First-principles data

- orthorhombic HoPdAl: r2SCAN electric field gradient V_zz at Pd 14.5 ×10²¹ V/m², EFG asymmetry (Pd) 0.37, absolute value of the nuclear quadrupole coupling constant of palladium 231 MHz, highest NQR transition frequency for Pd 67.7 MHz, electric field gradient V_zz at Al -1.20 ×10²¹ V/m², EFG asymmetry (Al) 0.70
- TiSn4O10 [P-1]: r2SCAN electric field gradient V_zz at Ti -2.41 ×10²¹ V/m², EFG asymmetry (Ti) 0.85, absolute value of the nuclear quadrupole coupling constant of titanium 14.4 MHz, highest NQR transition frequency for Ti 2.85 MHz
- Ta₂Al₃ [C2/m]: r2SCAN electric field gradient V_zz at Ta -24.1 ×10²¹ V/m², EFG asymmetry (Ta) 0.21, absolute value of the nuclear quadrupole coupling constant of tantalum 1851 MHz, highest NQR transition frequency for Ta 395 MHz
- CaMnI₄ [C2/m]: r2SCAN+U+rVV10 electric field gradient V_zz at Ca -0.50 ×10²¹ V/m², EFG asymmetry (Ca) 0.72, absolute value of the nuclear quadrupole coupling constant of calcium 0.497 MHz, highest NQR transition frequency for Ca 0.101 MHz, electric field gradient V_zz at Mn 0.53 ×10²¹ V/m², EFG asymmetry (Mn) 0.84
- LaIr₂Si₄ [Pnma]: r2SCAN electric field gradient V_zz at La 5.40 ×10²¹ V/m², absolute value of the nuclear quadrupole coupling constant of lanthanum 26.9 MHz, highest NQR transition frequency for La 5.76 MHz
- La₂MgPdO₆ [P2₁/c]: r2SCAN electric field gradient V_zz at La -11.5 ×10²¹ V/m², EFG asymmetry (La) 0.37, absolute value of the nuclear quadrupole coupling constant of lanthanum 57.3 MHz, highest NQR transition frequency for La 12.1 MHz, electric field gradient V_zz at Mg 0.081 ×10²¹ V/m², EFG asymmetry (Mg) 0.86
- HZO [P4/nbm]: r2SCAN electric field gradient V_zz at Hf 6.07 ×10²¹ V/m², EFG asymmetry (Hf) 0.00, absolute value of the nuclear quadrupole coupling constant of hafnium 495 MHz, highest NQR transition frequency for Hf 106 MHz, electric field gradient V_zz at Zr -7.07 ×10²¹ V/m², EFG asymmetry (Zr) 0.00
- Sr6GeO8 [Fm-3m]: r2SCAN electric field gradient V_zz at Sr 11.8 ×10²¹ V/m², EFG asymmetry (Sr) 0.64, absolute value of the nuclear quadrupole coupling constant of strontium 86.7 MHz, highest NQR transition frequency for Sr 14.0 MHz, electric field gradient V_zz at Ge 0.00 ×10²¹ V/m²
- YPt₄Zn₂Al [R3̄m]: r2SCAN electric field gradient V_zz at Al -1.14 ×10²¹ V/m², EFG asymmetry (Al) 0.00, absolute value of the nuclear quadrupole coupling constant of aluminum 4.06 MHz, highest NQR transition frequency for Al 1.22 MHz
- Eu₂O₂Te [I4/mmm]: r2SCAN electric field gradient V_zz at O -0.41 ×10²¹ V/m², EFG asymmetry (O) 0.00, absolute value of the nuclear quadrupole coupling constant of oxygen 0.254 MHz, highest NQR transition frequency for O 0.076 MHz, electric field gradient V_zz at Te -26.9 ×10²¹ V/m², EFG asymmetry (Te) 0.00
- NaCeSn₂Cl₈ [P1̄]: r2SCAN+U electric field gradient V_zz at Na 0.26 ×10²¹ V/m², EFG asymmetry (Na) 0.99, absolute value of the nuclear quadrupole coupling constant of sodium 0.663 MHz, highest NQR transition frequency for Na 0.382 MHz, electric field gradient V_zz at Sn -10.8 ×10²¹ V/m², EFG asymmetry (Sn) 0.16
- Sr₅Pd₂ [C2/c]: r2SCAN electric field gradient V_zz at Pd 3.88 ×10²¹ V/m², EFG asymmetry (Pd) 0.99, absolute value of the nuclear quadrupole coupling constant of palladium 62.0 MHz, highest NQR transition frequency for Pd 16.4 MHz
- RbAuUTe3 [Cmcm]: r2SCAN+rVV10 electric field gradient V_zz at Rb 0.75 ×10²¹ V/m², EFG asymmetry (Rb) 0.49, absolute value of the nuclear quadrupole coupling constant of rubidium 2.43 MHz, highest NQR transition frequency for Rb 1.26 MHz
- Ba₂Pd₃AgSb₄ [P4̄m2]: r2SCAN+rVV10 electric field gradient V_zz at Ba 2.36 ×10²¹ V/m², EFG asymmetry (Ba) 0.78, absolute value of the nuclear quadrupole coupling constant of barium 13.5 MHz, highest NQR transition frequency for Ba 7.37 MHz, electric field gradient V_zz at Ag -0.18 ×10²¹ V/m², EFG asymmetry (Ag) 0.00
- CrP₂F [Cmcm]: r2SCAN electric field gradient V_zz at F 10.2 ×10²¹ V/m², EFG asymmetry (F) 0.71
- La₂PtO₂ [I4/mmm]: r2SCAN electric field gradient V_zz at La 6.16 ×10²¹ V/m², EFG asymmetry (La) 0.00, absolute value of the nuclear quadrupole coupling constant of lanthanum 30.7 MHz, highest NQR transition frequency for La 6.58 MHz, electric field gradient V_zz at O 0.78 ×10²¹ V/m², EFG asymmetry (O) 0.00
- NH4HS2O7 [P21/c]: r2SCAN+rVV10 electric field gradient V_zz at N 0.16 ×10²¹ V/m², EFG asymmetry (N) 0.96, absolute value of the nuclear quadrupole coupling constant of nitrogen 0.079 MHz, highest NQR transition frequency for N 0.079 MHz
- SCBO [I4̄2m]: r2SCAN+U electric field gradient V_zz at Sr -0.50 ×10²¹ V/m², EFG asymmetry (Sr) 0.60, absolute value of the nuclear quadrupole coupling constant of strontium 3.69 MHz, highest NQR transition frequency for Sr 0.598 MHz, electric field gradient V_zz at Cu -8.81 ×10²¹ V/m², EFG asymmetry (Cu) 0.26
- C₂H₆AlCl₃Te [Pbcm]: r2SCAN+rVV10 electric field gradient V_zz at Al 1.34 ×10²¹ V/m², EFG asymmetry (Al) 0.38, absolute value of the nuclear quadrupole coupling constant of aluminum 4.73 MHz, highest NQR transition frequency for Al 1.38 MHz, electric field gradient V_zz at C 2.89 ×10²¹ V/m², EFG asymmetry (C) 0.08
- La₃Mg₃Pt₂Au [P6̄2m]: r2SCAN electric field gradient V_zz at La -4.96 ×10²¹ V/m², absolute value of the nuclear quadrupole coupling constant of lanthanum 24.7 MHz, highest NQR transition frequency for La 5.26 MHz, electric field gradient V_zz at Mg 0.57 ×10²¹ V/m², EFG asymmetry (Mg) 0.63
- La₂CuAg [Amm2]: r2SCAN electric field gradient V_zz at Cu -3.68 ×10²¹ V/m², EFG asymmetry (Cu) 0.48, absolute value of the nuclear quadrupole coupling constant of copper 19.6 MHz, highest NQR transition frequency for Cu 10.1 MHz, electric field gradient V_zz at Ag -9.01 ×10²¹ V/m², EFG asymmetry (Ag) 0.55
- GdCuOSe [P4/nmm]: r2SCAN electric field gradient V_zz at Se 1.76 ×10²¹ V/m², EFG asymmetry (Se) 0.00
- Ta₆CN [P3̄1c]: r2SCAN electric field gradient V_zz at Ta -22.5 ×10²¹ V/m², EFG asymmetry (Ta) 0.32, absolute value of the nuclear quadrupole coupling constant of tantalum 1722 MHz, highest NQR transition frequency for Ta 365 MHz, electric field gradient V_zz at C -0.20 ×10²¹ V/m², EFG asymmetry (C) 0.00
- CaMgCu₂Ga₂ [P3̄m1]: r2SCAN electric field gradient V_zz at Ca -1.26 ×10²¹ V/m², EFG asymmetry (Ca) 0.00, absolute value of the nuclear quadrupole coupling constant of calcium 1.24 MHz, highest NQR transition frequency for Ca 0.266 MHz, electric field gradient V_zz at Mg 0.75 ×10²¹ V/m², EFG asymmetry (Mg) 0.00